Calculations on a freestanding sheet of ordered Mo0.5W0.5Te2 [C2/m] (4 layers) with rVV10 yield a cleavage energy of 0.5 J m-2.

With PBE+D3(BJ), we obtain for a freestanding sheet of SnCuO2 [P4mm] (3 layers) (remark: doubtful) a cleavage energy of 0.4 J m-2.

With rVV10, we obtain for a freestanding sheet of orthorhombic GeS (4 layers) a cleavage energy of 0.5 J m-2.

Calculations on a sheet of gray As [R-3m] (2 layers) with MACE-MPA-0+D3(BJ) (machine-learned potential) yield a cleavage energy of 0.7 J m-2.

Calculations on a freestanding sheet of ordered Zr0.5Ti0.5S3 [Pm] (1 layer) with PBE+D3(BJ) yield a cleavage energy of 0.4 J m-2.

Calculations on a sheet of PdPtAsI [R3m] (2 layers) with PBE+D3(BJ) yield a cleavage energy of 0.8 J m-2.

Calculations on a freestanding sheet of BN [P-6m2] (3 layers) with rev-vdW-DF2 yield a cleavage energy of 0.4 J m-2.

With PET-MAD-S 1.6+D3(BJ) (machine-learned potential), we obtain for a freestanding sheet of WSTe [R3m] (4 layers) a cleavage energy of 0.5 J m-2.

With rev-vdW-DF2, we obtain for a freestanding sheet of O1-CoO2 [P-3m1] (2 layers) a cleavage energy of 0.4 J m-2.

With rev-vdW-DF2, we obtain for a freestanding sheet of MoPI [P6_3mc] (3 layers) a cleavage energy of 1.0 J m-2.

Calculations on a freestanding sheet of ordered InSe0.5S0.5 [P-3m1] (1 layer) with MACE-MPA-0+D3(BJ) (machine-learned potential) yield a cleavage energy of 0.3 J m-2.

With SevenNet-l3i5+D3(BJ) (machine-learned potential), we obtain for a freestanding sheet of Zn2PI [R3m] (1 layer) a cleavage energy of 0.4 J m-2.

With PBE+D3(BJ), we obtain for a freestanding sheet of 2H-TaS2 [P6_3/mmc] (1 layer) a cleavage energy of 0.6 J m-2.

Calculations on a freestanding sheet of HfSSe [P3m1] (5 layers) with LDA yield a cleavage energy of 0.2 J m-2.

With PBE+D3(BJ), we obtain for a freestanding sheet of MoReS2Se2 [Cm] (1 layer) a cleavage energy of 0.6 J m-2.

With LDA, we obtain for a freestanding sheet of TiS2 [P-3m1] (3 layers) a cleavage energy of 0.4 J m-2.

With rev-vdW-DF2, we obtain for a sheet of Sn2SSe [P21/m] (1 layer) a cleavage energy of 0.5 J m-2.

With PET-OMAD-S+D3(BJ) (machine-learned potential), we obtain for a freestanding sheet of B4N3P [R-3m] (5 layers) a cleavage energy of 0.4 J m-2.

With MACE-MPA-0+D3(BJ) (machine-learned potential), we obtain for a freestanding sheet of InS [P6_3/mmc] (2 layers) a cleavage energy of 0.3 J m-2.

Calculations on a sheet of 3R-MoSe2 [R3m] (3 layers) with PET-OMat-S+D3(BJ) (machine-learned potential) yield a cleavage energy of 0.6 J m-2.

Calculations on a freestanding sheet of Sb2SSeI2 [Pmc2_1] (1 layer) with MACE-MPA-0+D3(BJ) (machine-learned potential) yield a cleavage energy of 0.5 J m-2.

With PBE+D3(BJ), we obtain for a sheet of 3R-MoSSe [R3m] (3 layers) a cleavage energy of 0.6 J m-2.

With SevenNet-0+D3(BJ) (machine-learned potential), we obtain for a freestanding sheet of tolbachite (CuCl2) (2 layers) a cleavage energy of 0.2 J m-2.

Calculations on a freestanding sheet of Hf3S4Se2 [C2/m] (1 layer) with PET-MAD-S 1.6+D3(BJ) (machine-learned potential) yield a cleavage energy of 0.3 J m-2.